HSE06 hybrid DFT predicts that Be3(SH)2Se2 in Fdd2 has a computed band-gap energy of 4.18 eV.